formula	symmetry	theory	remark	total spin moment [μB/formula unit]
intermetallic Cu5CoPd3Pt	Pmm2	vdW-DF2	another spin order may be lower	1.98